Computed values

## trigonal Y6Ge3S14 in P3, no. 143, holes
HSE06 + SOC results
remark: The holes are so heavy that they may hop rather than move in bands, which the calculation assumes
highest power factor over relaxation time (300 K): 8.2 ×10¹⁰ W/(m K² s)
highest power factor over relaxation time (600 K): 7.0 ×10¹⁰ W/(m K² s)
highest power factor over relaxation time (900 K): 5.4 ×10¹⁰ W/(m K² s)